Q: What does DFT (r2SCAN) give for Co2Ir (Pnma)?
A: The convex hull distance ΔE_hull is 47 meV per atom, the E_coh is 5.48 eV/atom, the density of states at the Fermi level is 0.88 per eV per atom, the unrenormalized Sommerfeld coefficient γ_0 is 6.21 mJ/(mol K²), the mass per unit volume is 13.93 g cm⁻³ and the ΔH_f (incl. SOC) is 0.044 eV/atom.